Simulation summary

- thallium lead iodide (TlPbI$_3$) [Cmcm, no. 63]: r2SCAN+D3 conventional cell volume 822.8 Å³, number of formula units Z 4
- sodium antimonite (NaSbO$_2$) [C2/c, no. 15]: DFT-r2SCAN unit cell volume 247.4 Å³, number of formula units Z 4
- Ag$_2$ZnGeSe$_3$Te [Cm, no. 8]: DFT-r2SCAN unit-cell volume (16 atoms) 418.6 Å³
- KLi$_2$Bi [R-3m, no. 166]: DFT-HSE06 unit cell volume (hexagonal axes, Z = 3) 353.1 Å³
- LuNi$_2$Si$_2$ [I4/mmm, no. 139]: CHGNet 0.3.0 (machine-learned potential) cell volume (Z = 2) 144.8 Å³
- Li$_3$Y$_3$PbBi$_2$ [P-6m2, no. 187]: DFT-r2SCAN unit-cell volume 216.9 Å³, number of formula units Z 1
- LaPdGe [I4$_1$md, no. 109]: DFT-r2SCAN volume of the unit cell (12 atoms) 277.9 Å³
- MgZn$_2$As$_2$ [P-3m1, no. 164]: DFT-r2SCAN conventional cell volume 95.05 Å³, number of formula units Z 1
- Cd$_4$SeSPo$_2$ [Fmm2, no. 42]: DFT-HSE06 volume of the unit cell 1040 Å³, number of formula units Z 4
- Li$_2$Cd$_2$TeO$_6$ [C2/m, no. 12]: DFT-r2SCAN unit-cell volume 278.1 Å³, number of formula units Z 2
- CaCo2Si2 [I4/mmm]: DFT-r2SCAN volume of the conventional unit cell (10 atoms) 147.7 Å³
- Zr$_2$CN [Pmmm, no. 47]: DFT-PBE unit cell volume 201.9 Å³, number of formula units Z 4, volume per atom 12.62 Å³
- LiPb$_2$PtO$_6$ [P2$_1$/c, no. 14]: DFT-r2SCAN conventional cell volume 243.0 Å³, number of atoms in the cell 20, volume per atom 12.15 Å³
- ordered HgSe$_{0.2}$Te$_{0.8}$ [R3m, no. 160]: DFT-r2SCAN unit cell volume (hexagonal axes) 1029 Å³, number of atoms in the cell 30
- SrAuZn$_2$Ge [I4mm, no. 107]: DFT-r2SCAN unit-cell volume 204.9 Å³, number of atoms in the cell 10
- Sc$_2$ZrCoCu$_2$Al$_3$ [Amm2, no. 38]: r2SCAN+rVV10 cell volume V 290.9 Å³, number of atoms in the cell 18, volume per atom 16.16 Å³
- YMn3Hf3Ge6 [P6mm, hexagonal]: DFT-r2SCAN (remark: doubtful: it relaxed to a cell whose proportions differ from the given one's by over 8%) unit cell volume (Z = 1) 244.4 Å³
- La2SeSO6Cl2 [#6]: DFT-PBEsol conventional cell volume 271.9 Å³, number of atoms in the cell 12
- LaBiMg$_{17}$O$_{20}$ [P2$_1$/m, no. 11]: r2SCAN+U cell volume V (Z = 2) 809.6 Å³
- cubic lead titanate [Pm-3m, no. 221]: DFT-PBE unit cell volume (Z = 1) 62.44 Å³
- HoCu2Si2 [I4/mmm, tetragonal]: MACE-MPA-0 (machine-learned potential) cell volume (10 atoms) 157.9 Å³, volume per atom 15.79 Å³
- V$_6$AlSb [Pm-3, no. 200]: PET-OMat-S (machine-learned potential) cell volume V (Z = 1) 116.4 Å³
- LiMgAgSi [F-43m, no. 216]: r2SCAN+rVV10 unit-cell volume 252.6 Å³, number of formula units Z 4
- Cd4SiAs4 [P21]: r2SCAN+rVV10 conventional cell volume (Z = 6) 1320 Å³
- YIn$_2$S$_3$ [P-3m1, no. 164]: TM unit-cell volume (Z = 1) 143.8 Å³
- Al2O3 [P63/mmc]: DFT-r2SCAN cell volume (Z = 2) 90.29 Å³, volume per atom 9.029 Å³
- double perovskite Eu$_2$HoTaO$_6$: DFT-r2SCAN conventional cell volume 276.0 Å³, number of atoms in the cell 20
- Tl2Cd3Se4 [C222]: HSEsol volume of the conventional unit cell (18 atoms) 503.5 Å³
- V$_2$OF$_5$ [P1, no. 1]: r2SCAN+U cell volume V 100.1 Å³, number of formula units Z 1
- LaMg2Pt [Cmcm]: DFT-r2SCAN cell volume (Z = 4) 375.4 Å³, volume per atom 23.46 Å³
- AlGa$_3$P$_3$As [Amm2, no. 38]: DFT (LDA) volume of the unit cell 329.8 Å³, number of formula units Z 2
- germanium carbide (GeC) [P-6m2, no. 187]: MS-PBEl unit cell volume (Z = 1) 22.37 Å³, volume per atom 11.18 Å³